Calculated properties

r2SCAN predicts that tetragonal TiAu2 (I4/mmm) has a conventional cell volume (6 atoms) of 101.2 Å³.
r2SCAN gives tetragonal InBiTa2O8 (I-4) a conventional cell volume of 298.6 Å³, a number of atoms in the cell of 24 and a volume per atom of 12.44 Å³.
r2SCAN gives tetragonal CaPd8Ga4 (I4/mmm) a conventional cell volume of 410.0 Å³ and a number of formula units Z of 2.
BLYP predicts that orthorhombic SrCaIr4Ge4 (Cmmm) has a conventional cell volume of 402.7 Å³ and a number of formula units Z of 2.
r2SCAN+rVV10 gives trigonal NaCaInBr6 (P-31c) a conventional cell volume (Z = 2) of 553.0 Å³ and a volume per atom of 30.72 Å³.
r2SCAN gives tetragonal Mg2ZrTl (P4/mmm) a conventional cell volume of 86.32 Å³, a number of formula units Z of 1 and a volume per atom of 21.58 Å³.
r2SCAN predicts that tetragonal Mg2Hg3S4Se (I-4m2) has a conventional cell volume (20 atoms) of 507.8 Å³.
PBEsol gives NaLiMn2O4 (Pmm2) a conventional cell volume of 81.00 Å³, a number of formula units Z of 1 and a volume per atom of 10.12 Å³.
r2SCAN predicts that cubic ordered NbW0.5Mo0.5 (F-43m) has a conventional cell volume (16 atoms) of 267.4 Å³.
r2SCAN predicts that orthorhombic manganese diphosphide (MnP2) (Pnnm) has a conventional cell volume (Z = 2) of 81.42 Å³ and a volume per atom of 13.57 Å³.
r2SCAN+rVV10 predicts that P2O2F4 (P21/m) has a conventional cell volume of 235.0 Å³ and a number of atoms in the cell of 16.
MACE-MPA-0 (machine-learned potential) gives monoclinic CsUO3Cl (P2_1/m) a conventional cell volume of 285.2 Å³ and a number of formula units Z of 2.
PET-OMat-S (machine-learned potential) predicts that Ti4Co7Ge3Si3 (R3m) has a conventional cell volume (hexagonal axes, 51 atoms) of 651.9 Å³.
PBE predicts that tetragonal KAgPbN2 (P-4m2) has a conventional cell volume (Z = 1) of 116.5 Å³.
MACE-MPA-0 (machine-learned potential) gives orthorhombic HfTa4Ti3Si4 (Amm2) a conventional cell volume of 389.9 Å³ and a number of formula units Z of 2.
r2SCAN predicts that Li4OBr2 (I4/mmm) has a conventional cell volume of 210.3 Å³, a number of formula units Z of 2 and a volume per atom of 15.02 Å³.